Formula	Space group	Method	Unit cell volume (Z = 1) [Å³]
PdFeZn₂	P4/mmm	DFT-PBE	54.67